CaFeSbO5 (space group C2/c) by r2SCAN+U (remark: elastically unstable) -> second-order elastic constant C44 1.9 GPa, second-order elastic constant C55 75.2 GPa, second-order elastic constant C66 -20.2 GPa, second-order elastic constant C15 52.8 GPa, second-order elastic constant C25 9.4 GPa, second-order elastic constant C35 -5.3 GPa
HfAu4Zn3 (space group P4/mmm) by r2SCAN -> second-order elastic constant C11 186 GPa, second-order elastic constant C12 87.4 GPa, second-order elastic constant C13 132 GPa, second-order elastic constant C33 151 GPa, second-order elastic constant C44 48.4 GPa, second-order elastic constant C66 11.4 GPa
PdPt2Ag (space group No. 166) by r2SCAN -> second-order elastic constant C11 346 GPa, second-order elastic constant C12 154 GPa, second-order elastic constant C13 136 GPa, second-order elastic constant C33 287 GPa, second-order elastic constant C44 37.4 GPa, second-order elastic constant C14 14.1 GPa
Sc5ZnIn3 (space group P63/mcm) by r2SCAN -> second-order elastic constant C11 156 GPa, second-order elastic constant C12 42.9 GPa, second-order elastic constant C13 36.4 GPa, second-order elastic constant C33 116 GPa, second-order elastic constant C44 43.1 GPa
SrZnAl (space group No. 12) by r2SCAN -> second-order elastic constant C44 30.9 GPa, second-order elastic constant C55 20.6 GPa, second-order elastic constant C66 35.6 GPa, second-order elastic constant C15 -6.7 GPa, second-order elastic constant C25 12.3 GPa, second-order elastic constant C35 -12.9 GPa
Ca2RhIr3Ge4 (space group No. 115) by r2SCAN -> second-order elastic constant C11 183 GPa, second-order elastic constant C12 120 GPa, second-order elastic constant C13 124 GPa, second-order elastic constant C33 193 GPa, second-order elastic constant C44 42.0 GPa, second-order elastic constant C66 54.7 GPa
V2MoFe (space group No. 225) by r2SCAN -> second-order elastic constant C11 328 GPa, second-order elastic constant C12 83.3 GPa, second-order elastic constant C44 89.9 GPa
Ca3Al2N4 (space group No. 58) by r2SCAN -> second-order elastic constant C11 141 GPa, second-order elastic constant C12 73.1 GPa, second-order elastic constant C13 51.9 GPa, second-order elastic constant C22 281 GPa, second-order elastic constant C23 51.2 GPa, second-order elastic constant C33 295 GPa
Ni2V2O7 (space group C2/m) by r2SCAN+U -> second-order elastic constant C46 3.1 GPa
La3AsS6 (space group No. 36) by r2SCAN+rVV10 and r2SCAN -> second-order elastic constant C44 15.5 GPa, second-order elastic constant C55 10.9 GPa, second-order elastic constant C66 21.7 GPa
AlTaO4 (space group No. 88) by r2SCAN -> second-order elastic constant C11 517 GPa, second-order elastic constant C12 187 GPa, second-order elastic constant C13 153 GPa, second-order elastic constant C33 348 GPa, second-order elastic constant C44 65.7 GPa, second-order elastic constant C66 49.7 GPa
Ba2Fe2As4O11 (space group No. 140) by r2SCAN+U -> second-order elastic constant C11 156 GPa, second-order elastic constant C12 79.4 GPa, second-order elastic constant C13 25.3 GPa, second-order elastic constant C33 77.0 GPa, second-order elastic constant C44 21.8 GPa, second-order elastic constant C66 60.3 GPa
La2MoN4 (space group P21/c) by r2SCAN -> second-order elastic constant C11 191 GPa, second-order elastic constant C12 76.4 GPa, second-order elastic constant C13 88.0 GPa, second-order elastic constant C22 237 GPa, second-order elastic constant C23 77.7 GPa, second-order elastic constant C33 192 GPa
ZrOSe (space group No. 198) by r2SCAN -> second-order elastic constant C11 198 GPa, second-order elastic constant C12 101 GPa, second-order elastic constant C44 59.9 GPa
Hf2CuZn16 (space group R3m) by r2SCAN -> second-order elastic constant C11 210 GPa, second-order elastic constant C12 76.7 GPa, second-order elastic constant C13 64.6 GPa, second-order elastic constant C33 207 GPa, second-order elastic constant C44 66.4 GPa, second-order elastic constant C14 -2.5 GPa
V2Ni2Rh (space group No. 12) by r2SCAN -> second-order elastic constant C11 344 GPa, second-order elastic constant C12 195 GPa, second-order elastic constant C13 145 GPa, second-order elastic constant C22 280 GPa, second-order elastic constant C23 191 GPa, second-order elastic constant C33 316 GPa
Ca5Au3 (space group I4/mcm) by r2SCAN -> second-order elastic constant C11 65.0 GPa, second-order elastic constant C12 31.0 GPa, second-order elastic constant C13 33.8 GPa, second-order elastic constant C33 48.9 GPa, second-order elastic constant C44 17.2 GPa, second-order elastic constant C66 19.4 GPa
YMnAl5 (space group P4/mmm) by r2SCAN -> second-order elastic constant C11 169 GPa, second-order elastic constant C12 11.9 GPa, second-order elastic constant C13 49.3 GPa, second-order elastic constant C33 164 GPa, second-order elastic constant C44 68.7 GPa, second-order elastic constant C66 55.3 GPa
BaFe(SO4)2 (space group P-1) by r2SCAN+U -> second-order elastic constant C44 34.7 GPa, second-order elastic constant C55 33.3 GPa, second-order elastic constant C66 32.1 GPa, second-order elastic constant C14 -3.2 GPa, second-order elastic constant C15 -6.4 GPa, second-order elastic constant C16 2.3 GPa
K3Rh(C2O4)2Cl2·4H2O (space group No. 12) by r2SCAN -> second-order elastic constant C44 10.2 GPa, second-order elastic constant C55 13.1 GPa, second-order elastic constant C66 14.2 GPa, second-order elastic constant C15 3.3 GPa, second-order elastic constant C25 1.7 GPa, second-order elastic constant C35 5.9 GPa
CaY3Ir8 (space group No. 160) by r2SCAN -> second-order elastic constant C11 324 GPa, second-order elastic constant C12 151 GPa, second-order elastic constant C13 140 GPa, second-order elastic constant C33 335 GPa, second-order elastic constant C44 76.3 GPa, second-order elastic constant C14 -14.4 GPa
YFeCoB2 (space group No. 119) by r2SCAN -> second-order elastic constant C11 360 GPa, second-order elastic constant C12 74.0 GPa, second-order elastic constant C13 69.0 GPa, second-order elastic constant C33 223 GPa, second-order elastic constant C44 73.0 GPa, second-order elastic constant C66 145 GPa
Ba3CuTa2O9 (space group No. 12) by r2SCAN (remark: elastically unstable) -> second-order elastic constant C11 290 GPa, second-order elastic constant C12 89.5 GPa, second-order elastic constant C13 91.2 GPa, second-order elastic constant C22 243 GPa, second-order elastic constant C23 79.0 GPa, second-order elastic constant C33 280 GPa
Ba3Nb2S7 (space group No. 139) by r2SCAN+rVV10 -> second-order elastic constant C11 154 GPa, second-order elastic constant C12 44.2 GPa, second-order elastic constant C13 40.3 GPa, second-order elastic constant C33 135 GPa, second-order elastic constant C44 27.6 GPa, second-order elastic constant C66 36.5 GPa